crystal	system	method	remark	result
titanium disilicide (021) (Cmcm) on a cubic cadmium selenide (110) substrate	-	r2SCAN+rVV10	-	minimum interfacial distance 2.33 Å; interface dipole 0.33 eV
a-Zr$_2$Al$_2$O$_7$	Br interstitial (Br$_{i}$), site-to-site average	r2SCAN	the same calculation in HSE06 failed its lab check; a learned potential made the glass	E(+1/0) - E$_{VBM}$ 1.32 eV; E(0/−1) - E$_{VBM}$ 0.87 eV; E(+1/−1) - E$_{VBM}$ 1.10 eV